First-principles data

Within r2SCAN, AlIn2P3 [I-4m2] is found to have a refractive indices for light polarised (across c) of 2.951 and a refractive indices for light polarised (along c) of 2.961.

Zn2K2Si8O19 [C2] was studied in r2SCAN, where its refractive indices for light polarised (at θ = 58° from z and φ = 0° from x) equals 1.570, its refractive indices for light polarised (along b) equals 1.571 and its refractive indices for light polarised (at θ = 32° from z and φ = 180° from x) equals 1.580.

Within r2SCAN and r2SCAN+rVV10, ZnSr2AsP [Cmc21] is found to have a refractive indices for light polarised (along a) of 2.963, a refractive indices for light polarised (along b) of 2.897 and a refractive indices for light polarised (along c) of 2.985.

Within r2SCAN and r2SCAN+rVV10, Rb2Se3 [Cmc21] is found to have a refractive indices for light polarised (along a) of 2.575, a refractive indices for light polarised (along b) of 1.867 and a refractive indices for light polarised (along c) of 2.265.

Within r2SCAN, MgSr2SbAs [Cmc21] is found to have a refractive indices for light polarised (along a) of 2.843, a refractive indices for light polarised (along b) of 2.792 and a refractive indices for light polarised (along c) of 2.842.

Within r2SCAN, ZnP2O6 [Cc] is found to have a refractive indices for light polarised (at θ = 4° from z and φ = 180° from x) of 1.570, a refractive indices for light polarised (along b) of 1.576 and a refractive indices for light polarised (at θ = 86° from z and φ = 0° from x) of 1.579. In the lab, ZnP2O6 (amorphous) shows a refractive index of 1.526 (at 546.06 nm, melt-quenched glass).

Within r2SCAN, WHfMgO6 [P42nm] is found to have a refractive indices for light polarised (across c) of 2.151 and a refractive indices for light polarised (along c) of 2.228.

SnKAs [P63mc] was studied in r2SCAN, where its refractive indices for light polarised (across c) equals 3.164 and its refractive indices for light polarised (along c) equals 2.493.

Within r2SCAN, CaZn2Ti2O7 [Imm2] is found to have a refractive indices for light polarised (along a) of 2.220, a refractive indices for light polarised (along b) of 2.109 and a refractive indices for light polarised (along c) of 2.034.

MgZn2MoN4 [I-42m] was studied in r2SCAN, where its refractive indices for light polarised (across c) equals 2.472 and its refractive indices for light polarised (along c) equals 2.671.

Within r2SCAN, C6H4Cu2N2S2 [Ama2] is found to have a refractive indices for light polarised (along a) of 1.887, a refractive indices for light polarised (along b) of 1.932 and a refractive indices for light polarised (along c) of 2.440.

Al2CuAgTe4 [I-42m] was studied in r2SCAN, where its refractive indices for light polarised (across c) equals 2.835 and its refractive indices for light polarised (along c) equals 2.904.